First-principles data

crystal	symmetry	theory	result
potassium thallium copper chloride K2TlCu2Cl7	I4/mmm, tetragonal	r²SCAN+rVV10	average volume per atom 23.5 Å³ per atom
lutetium pyrogermanate	C2/m, monoclinic	SevenNet-l3i5 (machine-learned potential)	minimum optical phonon frequency ω_min at the Γ point (imaginary modes negative) -36.04 1/cm